Calculated properties

Q: What does HSE06 give for CoSn (C2/m)?
A: The cell volume (16 atoms) is 254.4 Å³ and the volume per atom is 15.90 Å³.

Task: estimate the r2SCAN result for LaNb4O6 (P4/mmm).
Answer: volume of the conventional unit cell 139.8 Å³ and number of atoms in the cell 11

Q: What does vdW-DF2 give for SrMgSi4 (P6/mmm)?
A: The unit-cell volume is 128.2 Å³, the number of formula units Z is 1 and the volume per atom is 21.36 Å³.

Task: estimate the r2SCAN+U result for F4HPu (Cmcm).
Answer: cell volume V 335.0 Å³ and number of atoms in the cell 24

Task: estimate the PET-OMat-S (machine-learned potential) result for Cd3HgSe2Te2 (P3m1).
Answer: unit cell volume 265.9 Å³, number of formula units Z 1 and volume per atom 33.24 Å³

Task: estimate the PBE+D3 result for Ag2AsBa2P (P-6m2).
Answer: unit cell volume 162.6 Å³ and number of formula units Z 1

Task: estimate the r2SCAN result for Ir8KNaSi8Sr3 (I4mm).
Answer: conventional cell volume (42 atoms) 799.7 Å³

Q: What does HSE06 give for CGa3La2 (Imm2)?
A: The unit cell volume (12 atoms) is 247.0 Å³.

Task: estimate the LAK result for Fe3AlSi (Pm-3m) (remark: doubtful).
Answer: cell volume V 77.27 Å³, number of formula units Z 1 and volume per atom 15.45 Å³

Task: estimate the LDA+SOC result for SnTe3 (P4/nmm).
Answer: volume of the unit cell (Z = 2) 244.8 Å³

Q: What does r2SCAN+D3(BJ)-ATM give for CaCl4Zn (I41/a)?
A: The unit-cell volume (Z = 4) is 552.8 Å³ and the volume per atom is 23.03 Å³.

Task: estimate the r2SCAN result for Li7N2Ni (R-3m).
Answer: cell volume (hexagonal axes, Z = 3) 414.3 Å³

Q: What does r2SCAN give for HgPbTlY (P4/mmm)?
A: The conventional cell volume (8 atoms) is 209.0 Å³.

Task: estimate the MACE-MPA-0 (machine-learned potential) result for NbO8Ti2W (Pm).
Answer: volume of the conventional unit cell (12 atoms) 140.4 Å³

Q: What does LDA give for KNbO3 (Amm2)?
A: The volume of the unit cell (Z = 2) is 124.3 Å³.

Q: What does OFR2 give for anti-rutile NTi2?
A: The unit cell volume is 73.06 Å³ and the number of atoms in the cell is 6.

Task: estimate the r2SCAN result for CCaMn (P4/nmm).
Answer: unit-cell volume 98.34 Å³ and number of atoms in the cell 6

Task: estimate the AM05 result for Bi2CuO6Ru (R3) (remark: not the ground state; doubtful: this method may have relaxed the cell to another structure than the given one).
Answer: cell volume V (hexagonal axes) 375.7 Å³ and number of formula units Z 3

Task: estimate the MACE-MPA-0 (machine-learned potential) result for MnAuSb (P4/nmm) (remark: not the ground state).
Answer: cell volume (6 atoms) 134.9 Å³

Q: What does r2SCAN give for Ag2LaZn (Fm-3m)?
A: The volume of the unit cell (16 atoms) is 353.3 Å³.

Task: estimate the r2SCAN result for rock-salt NSc (Fm-3m).
Answer: unit cell volume (Z = 4) 91.04 Å³

Q: What does PET-MAD-S 1.6 (machine-learned potential) give for Al5V (R-3c)?
A: The unit-cell volume (hexagonal axes) is 538.1 Å³, the number of atoms in the cell is 36 and the volume per atom is 14.95 Å³.

Task: estimate the r2SCAN result for GaIn2PtZr4 (P4/mmm).
Answer: volume of the unit cell 161.3 Å³ and number of formula units Z 1

Task: estimate the PET-OMat-S (machine-learned potential) result for BeCu2Cl4 (I-42m).
Answer: volume of the conventional unit cell (14 atoms) 289.5 Å³ and volume per atom 20.68 Å³

Q: What does PBEsol give for AgAlCu (P-6m2)?
A: The unit cell volume (Z = 1) is 43.09 Å³.

Q: What does r2SCAN give for Bi2O3 (Fdd2)?
A: The cell volume is 753.6 Å³ and the number of formula units Z is 8.

Task: estimate the r2SCAN result for Pt3Ti2 (Cmcm).
Answer: unit-cell volume 312.6 Å³ and number of atoms in the cell 20

Q: What does r2SCAN give for Co3Ge4 (Pnma)?
A: The volume of the conventional unit cell (Z = 4) is 378.0 Å³ and the volume per atom is 13.50 Å³.

Q: What does PBEsol give for KMo3Te3 (P63/m)?
A: The unit-cell volume is 363.7 Å³ and the number of atoms in the cell is 14.

Task: estimate the r2SCAN+rVV10 result for NaCl-type ILi.
Answer: cell volume 212.9 Å³, number of atoms in the cell 8 and volume per atom 26.61 Å³

Task: estimate the PBEsol result for Sc2Te3 (Fddd).
Answer: unit-cell volume 2286 Å³ and number of atoms in the cell 80

Q: What does r2SCAN give for CN4Ti8 (P-4m2)?
A: The unit cell volume is 152.0 Å³ and the number of formula units Z is 1.